Simulation summary

I-phase copper(I) tetrathiomolybdate, T = 600 K by r²SCAN+rVV10 -> median phonon mean free path for heat conduction 17 nm, median v_g of heat-carrying phonons 2.4 km s⁻¹, median lifetime of the phonons responsible for heat conduction 6.6 ps
β-chromium orthophosphate, T = 600 K by r²SCAN+U -> median phonon mean free path for heat conduction 30 nm, median v_g of heat-carrying phonons 4.4 km s⁻¹, median lifetime of the phonons responsible for heat conduction 6.2 ps